DFT results

formula	symmetry	theory	remark	magnetic moment [μB per formula unit]
intermetallic Mn₂Fe₃Co₂	I4mm, #107	PBEsol	doubtful; another spin order may be lower	5.05